LaCu3In2 [Cmmm]; r²SCAN; bare Drude plasma energy: 4.92 eV; minimum Drude plasma frequency over polarization directions: 4.47 eV; energy of the lowest plasmon mode: 12.27 eV; localised surface plasmon Q factor (−ε_1/ε_2) for 633 nm light: 0.46; percentage of solar radiation absorbed by an opaque slab: 38 %; T_lum (film thickness 10 nm): 28 %
Ag4RhCa5 [P4/mmm, no. 123]; r²SCAN; bare Drude plasma energy: 5.08 eV; minimum Drude plasma frequency over polarization directions: 4.95 eV; energy of the lowest plasmon mode: 10.26 eV; localised surface plasmon Q factor (−ε_1/ε_2) for 633 nm light: 1.1; percentage of solar radiation absorbed by an opaque slab: 29 %; T_lum (film thickness 10 nm): 46 %
InNi4Sr2As3 [P-4m2, no. 115]; r²SCAN; bare Drude plasma energy: 4.15 eV; minimum Drude plasma frequency over polarization directions: 3.46 eV; energy of the lowest plasmon mode: 14.78 eV; localised surface plasmon Q factor (−ε_1/ε_2) for 633 nm light: 0.40; percentage of solar radiation absorbed by an opaque slab: 45 %; T_lum (film thickness 10 nm): 46 %
CoSrP [P4/nmm, no. 129]; r²SCAN+rVV10; bare Drude plasma energy: 2.90 eV; minimum Drude plasma frequency over polarization directions: 2.10 eV; energy of the lowest plasmon mode: 14.13 eV; localised surface plasmon Q factor (−ε_1/ε_2) for 633 nm light: 0.17; percentage of solar radiation absorbed by an opaque slab: 48 %; T_lum (film thickness 10 nm): 45 %
L21 InPd2Tm; r²SCAN; bare Drude plasma energy: 6.18 eV; energy of the lowest plasmon mode: 12.29 eV; localised surface plasmon Q factor (−ε_1/ε_2) for 633 nm light: 1.7; percentage of solar radiation absorbed by an opaque slab: 32 %; T_lum (film thickness 10 nm): 58 %; absorptive part ε_2 of the interband dielectric function averaged from 800 to 2500 nm: 29
ZnAu6Ba2Si [Fm-3m, no. 225]; r²SCAN; bare Drude plasma energy: 4.81 eV; energy of the lowest plasmon mode: 10.17 eV; localised surface plasmon Q factor (−ε_1/ε_2) for 633 nm light: 0.34; percentage of solar radiation absorbed by an opaque slab: 39 %; T_lum (film thickness 10 nm): 54 %; absorptive part ε_2 of the interband dielectric function averaged from 800 to 2500 nm: 28
GaZn2Sc [P4/mmm, no. 123]; r²SCAN; bare Drude plasma energy: 6.34 eV; minimum Drude plasma frequency over polarization directions: 6.27 eV; energy of the lowest plasmon mode: 13.87 eV; percentage of solar radiation absorbed by an opaque slab: 37 %; T_lum (film thickness 10 nm): 22 %; width of the hyperbolic region: 0.00 eV
PtY4PSe2 [P2/m, no. 10]; r²SCAN; bare Drude plasma energy: 2.76 eV; minimum Drude plasma frequency over polarization directions: 2.29 eV; energy of the lowest plasmon mode: 15.67 eV; percentage of solar radiation absorbed by an opaque slab: 60 %; T_lum (film thickness 10 nm): 65 %; width of the hyperbolic region: 0.00 eV
CuAu4Zn5 [P4/mmm]; r²SCAN; bare Drude plasma energy: 8.52 eV; minimum Drude plasma frequency over polarization directions: 8.01 eV; energy of the lowest plasmon mode: 11.79 eV; localised surface plasmon Q factor (−ε_1/ε_2) for 633 nm light: 1.4; percentage of solar radiation absorbed by an opaque slab: 19 %; T_lum (film thickness 10 nm): 31 %
Pt5Mg3 [Pbam, no. 55]; r²SCAN; bare Drude plasma energy: 4.15 eV; minimum Drude plasma frequency over polarization directions: 3.96 eV; localised surface plasmon Q factor (−ε_1/ε_2) for 633 nm light: 0.39; percentage of solar radiation absorbed by an opaque slab: 33 %; T_lum (film thickness 10 nm): 21 %; width of the hyperbolic region: 0.00 eV
Zn8PtCa3 [R-3m, no. 166]; r²SCAN; bare Drude plasma energy: 4.71 eV; energy of the lowest plasmon mode: 11.61 eV; localised surface plasmon Q factor (−ε_1/ε_2) for 633 nm light: 0.50; percentage of solar radiation absorbed by an opaque slab: 28 %; T_lum (film thickness 10 nm): 24 %; width of the hyperbolic region: 0.00 eV
AgK3Te4 [Immm, no. 71]; r²SCAN+rVV10; bare Drude plasma energy: 4.16 eV; minimum Drude plasma frequency over polarization directions: 0.25 eV; energy of the lowest plasmon mode: 10.12 eV; localised surface plasmon Q factor (−ε_1/ε_2) for 633 nm light: 0.34; percentage of solar radiation absorbed by an opaque slab: 61 %